{"compound": "Ba2ZnMoO6", "space_group": "Fm-3m", "method": "MACE-MPA-0 (machine-learned potential)", "volume of the unit cell (40 atoms) [Å³]": 557.2}
{"compound": "NaHSe", "space_group": "No. 129", "method": "r²SCAN+D4", "volume of the unit cell [Å³]": 127.3, "number of formula units Z": 2}
{"compound": "TiAu8", "space_group": "I4/mmm", "method": "MACE-MPA-0 (machine-learned potential)", "volume of the unit cell (18 atoms) [Å³]": 321.4}
{"compound": "TiReC2", "space_group": "No. 194", "method": "PBEsol", "volume of the unit cell (Z = 2) [Å³]": 78.16, "volume per atom [Å³]": 9.770}
{"compound": "ullmannite-type IrBiSe", "method": "HSE06", "volume of the unit cell [Å³]": 250.4, "number of atoms in the cell": 12}
{"compound": "NaGd2Se3", "space_group": "No. 12", "method": "r2SCAN", "volume of the unit cell [Å³]": 604.6, "number of formula units Z": 4}
{"compound": "TaCo6Al5", "space_group": "No. 65", "method": "MACE-MPA-0 (machine-learned potential)", "volume of the unit cell (Z = 2) [Å³]": 290.5}
{"compound": "CrPb4", "space_group": "No. 229", "method": "r2SCAN", "remark": "not the ground state", "volume of the unit cell (10 atoms) [Å³]": 297.8}